Calculated properties

NiPtSe4 in P2/m | r²SCAN+rVV10 | electronic DOS at the Fermi energy: 0.32 per eV per atom
BaGe2P2 in P4_2mc, tetragonal, excess electron self-trapped as a small polaron | r2SCAN meta-GGA (remark: no self-trapped carrier was found) | self-trapping energy E_ST: 0.00 eV
trigonal Ag2F(10-10)/cubic ZnSe(100) stack, fit 2 | r²SCAN+rVV10 | shortest interatomic distance across the interface: 1.99 Å | dipole potential step across the interface: 0.462 eV
ReFeB2 in Amm2, on the lattice of MnFeB2 | r2SCAN meta-GGA | lowest zone-center optical phonon frequency (negative if imaginary): 204.1 cm^-1
PuAuTlTe3 in Cmcm, orthorhombic | r²SCAN+rVV10 | electron effective mass m_e* along the a direction: 5.8 m_0 | electron effective mass m_e* along the c direction: 17 m_0 | electron effective mass m_e* along the b direction: 30 m_0
ordered Hf0.5Ti0.5Pd2Al in P-6m2, hexagonal | r2SCAN meta-GGA | bulk resistivity at room temperature: 30.7 micro-ohm cm
K2Cu2S3O12 in P2_12_12_1, orthorhombic | r²SCAN+U | magnetic transition temperature from mean-field theory (MFT): 27 K | Weiss temperature θ_W: -19 K | total magnon bandwidth W_mag: 12 meV
AlPtTh in P31m, trigonal, neutral vacancy on the Th sublattice, 54-atom supercell, elemental reference states | r2SCAN meta-GGA (remark: doubtful) | ΔE_f: 3.50 eV